| formula | space group | system | theory | remark | ε_s | experimental value |
|---|---|---|---|---|---|---|
| Bi2Ca3Ba3SbH3 | R32 | - | PBEsol | doubtful | 20.3 | - |
| SnZrKF7 | Pmna | - | r2SCAN | - | 12.1 | - |
| AlTa(PO4)2(SO4) | Cc | - | r2SCAN | - | 8.1 | - |
| MnZnSi2O6 | C2/c | - | r2SCAN, with HSE06's ε∞ | - | 9.2 | - |
| MgCuF6 | R-3 | - | r2SCAN and HSE06 | - | 6.0 | - |
| SrCu4TiO(PO4)4 | P4212 | - | r2SCAN and HSE06 | - | 9.6 | - |
| HfSeS | P3m1 | - | r2SCAN and r2SCAN+rVV10 | - | 27.8 | HfSeS (CdI2 type, P-3m1): static permittivity = 37 (in the basal plane, 298 K, infrared reflectance) |
| rhombohedral aluminum trifluoride | - | - | PBEsol | - | 4.8 | static permittivity = 6 |
| SnCrAgS4 | Imma | - | r2SCAN and PBEsol+U | - | 14.3 | - |
| zinc-blende aluminium phosphide | F-43m | uniaxial [111] strain of +3.6%, laterally clamped | PBEsol | - | 10.8 | unstrained AlP (zincblende, F-43m): static permittivity = 9.8 |
| MgFe(SeO4)2 | I-4m2 | - | r2SCAN+U and HSE06 | - | 10.9 | - |
| PdRb2F6 | P-3m1 | using the K2PdF6 cell parameters | PBEsol | - | 5.3 | - |